DFT results

trigonal Mg4Ta2O9(0001)/hexagonal AlN(10-10) heterointerface
functional: r²SCAN+rVV10 with HSE06 band edges
valence band step from AlN to Mg4Ta2O9: -1.99 eV
conduction band step from AlN to Mg4Ta2O9: -1.74 eV